compound & symmetry & method & remark & result & measured \\
\hline
Ba2BiAlO6 & Fm-3m, No. 225 & r2SCAN & - & energy above hull 27 meV/atom; cohesive energy 5.15 eV/atom; density 7.50 g/cm³; formation energy with spin-orbit coupling -2.400 eV/atom & - \\
C10H6Cl2N2O2 & P21/c, No. 14 & r²SCAN+rVV10 & - & energy above hull 312 meV/atom; cohesive energy 5.13 eV/atom; density 1.72 g/cm³ & - \\
VO2 & P-1 & r²SCAN+U & - & energy above hull 30 meV/atom; density 3.91 g/cm³ & VO2 (P21/c): density = 4.65 g/cm³ (specific gravity) \\
orthorhombic perovskite sodium magnesium fluoride & - & r2SCAN & - & energy above hull 0.0 meV/atom; cohesive energy 4.60 eV/atom; density 3.12 g/cm³ & density = 3.03 g/cm³ (neighborite) \\
SrPbMnBr6 & P-31c, No. 163 & r²SCAN+U+rVV10 & - & energy above hull 56 meV/atom; density 4.65 g/cm³; formation energy with spin-orbit coupling -1.489 eV/atom & - \\
KBi(NO3)Cl3 & P21/c & r2SCAN & - & energy above hull 0.0 meV/atom; cohesive energy 3.39 eV/atom; density 3.72 g/cm³; formation energy with spin-orbit coupling -1.076 eV/atom & - \\
FrLi2Cl3 & Pbcn, No. 60 & r²SCAN+rVV10 & - & energy above hull 0.0 meV/atom; density 3.69 g/cm³; formation energy with spin-orbit coupling -2.178 eV/atom & - \\
Hg3Te3SO12 & P-1, No. 2 & r²SCAN+rVV10 & - & energy above hull 13 meV/atom; cohesive energy 3.50 eV/atom; density 6.83 g/cm³; formation energy with spin-orbit coupling -1.008 eV/atom & - \\
Hf2FePdBi2 & I-42d, No. 122 & r2SCAN & - & energy above hull 69 meV/atom; cohesive energy 4.64 eV/atom; density 12.42 g/cm³; formation energy with spin-orbit coupling -0.247 eV/atom & - \\
Cd4OF6 & P42/nmc, No. 137 & r2SCAN & - & energy above hull 0.0 meV/atom; cohesive energy 3.40 eV/atom; density 6.31 g/cm³ & - \\
Mg6MnS8 & Fm-3m, No. 225 & r2SCAN & - & energy above hull 14 meV/atom; cohesive energy 3.96 eV/atom; density 2.76 g/cm³ & - \\
CuCdCl4 & C2/c & r²SCAN+U+rVV10 & - & energy above hull 25 meV/atom; density 3.87 g/cm³ & - \\
Sm2Fe2O3Se2 & I4/mmm, No. 139 & r2SCAN & 4f levels left out & energy above hull 57 meV/atom; density 6.94 g/cm³; net moment without 4f moments 0.00 μB per formula unit & - \\
Cs2VH4F10 & P21/c, No. 14 & r²SCAN+U & - & energy above hull 0.0 meV/atom; density 3.38 g/cm³ & - \\
Zn(NO3)2·2H2O & P21/c & r²SCAN+rVV10 & - & energy above hull 0.0 meV/atom; cohesive energy 3.73 eV/atom; density 2.70 g/cm³ & - \\
Sr3AlN3 & P63/m & r2SCAN & - & energy above hull 49 meV/atom; cohesive energy 4.31 eV/atom; density 4.10 g/cm³ & - \\